r²SCAN run on monoclinic La4Fe6O15 (Cm) finished: volume of the unit cell = 678.0 Å³, number of formula units Z = 2
r²SCAN run on rhombohedral Cs2PtU3O12 (R-3m) finished: unit cell volume (hexagonal axes) = 973.1 Å³, number of atoms in the cell = 54
r²SCAN+rVV10 run on tetragonal Tl4HgPdSe4 (I-4) finished: cell volume V (20 atoms) = 563.4 Å³
BLYP run on 3R-ZrCl2 (remark: it relaxed far from the starting structure) finished: unit cell volume (hexagonal axes, Z = 3) = 346.2 Å³
rev-vdW-DF2 run on YAG (Y3Al5O12) (Ia-3d) finished: unit cell volume = 1750 Å³, number of formula units Z = 8
GGA-PBEsol run on D019 Ti3Al finished: volume of the conventional unit cell = 129.1 Å³, number of atoms in the cell = 8
HSEsol run on orthorhombic Cu4SiTe4 (P2221) finished: volume of the unit cell = 403.7 Å³, number of formula units Z = 2
r²SCAN+rVV10 run on monoclinic In2SnO4 (P21/c) finished: conventional cell volume = 405.2 Å³, number of atoms in the cell = 28
r²SCAN+U+rVV10 run on triclinic Cu2(HCO3)(NO3)3 (P-1) finished: volume of the unit cell = 412.3 Å³, number of atoms in the cell = 38
GGA-PBEsol run on orthorhombic Pt2In3Al (Cmmm) finished: cell volume (24 atoms) = 491.6 Å³
r²SCAN run on sulvanite-type Cu3NbSe4 finished: volume of the unit cell (Z = 1) = 181.2 Å³, volume per atom = 22.65 Å³
PET-OMAD-S (machine-learned potential) run on trigonal KNaAsH (P3m1) finished: conventional cell volume (Z = 1) = 95.67 Å³, volume per atom = 23.92 Å³
PET-OMat-S (machine-learned potential) run on GeBi2SeTe3 (Imm2) finished: conventional cell volume = 494.6 Å³, number of atoms in the cell = 14
r²SCAN run on Mn2SiC (R-3m) finished: unit-cell volume (hexagonal axes, Z = 3) = 125.9 Å³
GGA-PBE run on orthorhombic LaLuAl2O6 (Pmma) finished: volume of the unit cell = 213.0 Å³, number of formula units Z = 2, volume per atom = 10.65 Å³
r²SCAN run on TaNbRu6 (P4/mmm) finished: unit cell volume = 116.0 Å³, number of atoms in the cell = 8
GGA-PBEsol run on monoclinic Lu4Te2SeS (P2/m) finished: unit cell volume = 185.0 Å³, number of atoms in the cell = 8
r²SCAN run on monoclinic Nb2O5 (C2) finished: cell volume (14 atoms) = 158.9 Å³, volume per atom = 11.35 Å³
r²SCAN+rVV10 run on CdI2-type GeI2 finished: unit cell volume (Z = 1) = 106.5 Å³
r²SCAN run on orthorhombic Ca2LaSi4 (Immm) finished: cell volume = 317.7 Å³, number of atoms in the cell = 14
r²SCAN+D3 run on rock-salt PrAs finished: unit cell volume (8 atoms) = 222.8 Å³
r²SCAN run on HfCoGe2 (P4/nmm) finished: conventional cell volume (Z = 2) = 126.2 Å³
MACE-MPA-0+D3(BJ) (machine-learned potential) run on orthorhombic NaY2CuS4 (Cmcm) finished: cell volume V (Z = 4) = 668.1 Å³
r²SCAN+D3(BJ) run on triclinic W2Mo2SeS7 (P1) finished: unit-cell volume (12 atoms) = 219.2 Å³
r²SCAN run on rhombohedral PbCaS2 (R-3m) finished: cell volume V (hexagonal axes) = 300.9 Å³, number of formula units Z = 3, volume per atom = 25.08 Å³
HSE06 run on tetragonal MgMoO4 (I41/a) finished: unit cell volume = 263.8 Å³, number of atoms in the cell = 24
r²SCAN+rVV10 run on orthorhombic CuP4Se4I (Cmce) finished: conventional cell volume (80 atoms) = 2182 Å³
r²SCAN run on monoclinic Fe2Ni5 (C2/c) finished: cell volume V = 306.3 Å³, number of formula units Z = 4
HSE06 run on monoclinic MgZn3Hf4N8 (C2) finished: unit cell volume = 435.7 Å³, number of atoms in the cell = 32, volume per atom = 13.61 Å³
r²SCAN run on rhombohedral La2PdPt6B (R-3m) finished: unit cell volume (hexagonal axes, Z = 3) = 563.1 Å³
HISS run on Ti3Nb2AlRu6 (C2/m) finished: unit cell volume = 345.8 Å³, number of atoms in the cell = 24, volume per atom = 14.41 Å³
HSE06 run on tetragonal Mg2HgZnSe4 (I-42m) finished: cell volume V = 419.5 Å³, number of formula units Z = 2